Computed values

Within r2SCAN, Na$_{3}$Ca$_{2}$Ti$_{3}$O$_{8}$ (No. 166) is found to have a ρ of 3.77 g/cm3, a formation energy ΔE$_{cp}$ relative to the most competing phases of 45 meV atom⁻¹ and an atomisation energy per atom of 5.55 eV atom⁻¹. NbPtSi (Pnma) was studied in r2SCAN, where its rigidity modulus equals 90 GPa and its modulus of elasticity in tension equals 239 GPa. Within r2SCAN, V$_{2}$WOs$_{2}$Si (No. 65) is found to have a total magnetic moment per atom of 0.00 Bohr magnetons per atom. Within r2SCAN, Co$_{2}$Cu (No. 166) is found to have a ρ of 9.17 g/cm3, an atomisation energy per atom of 4.39 eV atom⁻¹ and an electronic DOS g(E$_{F}$) of 0.43 per eV per atom. ThPtSn (No. 216) was studied in DD-r2SCANH with spin-orbit coupling, where its calculated E$_{g}$ equals 0.92 eV. TiO2 (Pmmn) was studied in PBE, where its ρ equals 3.42 g/cm3, its formation energy ΔE$_{cp}$ relative to the most competing phases equals 55 meV atom⁻¹ and its atomisation energy per atom equals 6.84 eV atom⁻¹. In experiments on TiO2 (phase not stated), the cohesive energy is 458 kcal/mol (experimental atomization energy). In experiments on TiO2 (tetragonal), the density is 4.26 g/cm³ (colourless tetragonal form). Zr$_{2}$HfC (No. 194) was studied in PBEsol, where its enthalpy of formation equals -0.47 eV atom⁻¹. Within r2SCAN, harmonic, LiTaH$_{4}$ (No. 141) (element: H) is found to have a r2SCAN frequency of the lowest optical mode at Γ (negative values denote imaginary frequencies) of 128 cm-1, a highest Γ-point phonon frequency without LO-TO splitting (r2SCAN) of 1760 cm-1, a DFT (r2SCAN) frequency of the lowest-lying period-doubling lattice mode (imaginary taken as negative) of 84 cm-1, a largest imaginary phonon frequency (r2SCAN, given as negative, 0 if none) of 0 cm-1, a maximum phonon wavenumber at the r2SCAN level of 1760 cm-1 and a first moment of the normalized r2SCAN phonon density of states of 868 cm-1. ordered Si$_{0.5}$Ge$_{0.25}$Sn$_{0.25}$ (No. 115) (-1% equibiaxial strain in (001)) was studied in PBE, where its V/N equals 24.6 Å³/atom. TiCrO$_{3}$ (No. 155) (+1% equibiaxial strain in (0001)) was studied in PBE, where its perpendicular strain ε$_{⊥}$ along the (0001) normal equals -0.965 %. Within PBEsol, Cd$_{4}$AsPCl$_{2}$ (No. 1) (remark: doubtful: the gap is so narrow that the bands may be inverted) is found to have a reciprocal of the direction-averaged inverse hole effective mass of 0.202 m0. An ultrathin sheet of titanium(III) oxychloride (TiOCl) (No. 59) (1-layer-thick film) was studied in rev-vdW-DF2, where its energy of cleavage equals 0.22 J/m2. Within PBEsol, In2AlP3 (I-4m2) is found to have a lowest Γ-point phonon frequency excluding acoustic modes (imaginary reported as negative) of 62.77 cm-1, a lattice thermal conductivity (κ$_{xx}$ + κ$_{yy}$ + κ$_{zz}$)/3 at 300 K of 30.18 W m⁻¹ K⁻¹, a phonon thermal conductivity perpendicular to the c-axis at 300 K of 33.69 W m⁻¹ K⁻¹ and a mean κ$_{lat}$ of the monoisotopic crystal at T = 300 K of 30.27 W m⁻¹ K⁻¹. Si: the Si(001) surface with 3 O added, structure 111b45 was studied in PBEsol, where its E − E$_{initial}$ equals -1.02 eV. Within the Bethe-Salpeter equation (on r2SCAN's bands, from HSE06's gap), PbSn$_{2}$BrF$_{5}$ (No. 8) (gap: HSE06) is found to have an optical gap (first bright exciton, based on the HSE06 fundamental gap) of 3.57 eV. Within r2SCAN, YCuCl4 (I41/a) is found to have a ρ of 3.70 g/cm3, a formation energy ΔE$_{cp}$ relative to the most competing phases of 33 meV atom⁻¹ and an atomisation energy per atom of 4.11 eV atom⁻¹.